Simulation summary

PBE predicts that Ru3Co2Cu (#6) (remark: another spin order may be lower) has a net magnetic moment of 2.88 μB/formula unit.

r2SCAN predicts that NaRh3GeO8 (#166) has a net magnetic moment of 0.00 μB/formula unit.

r²SCAN+U predicts that manganese metasilicate perovskite has a net magnetic moment of 0.00 μB/formula unit.

HSEsol predicts that NaCaLuF6 (#44) has a net magnetic moment of 0.00 μB/formula unit.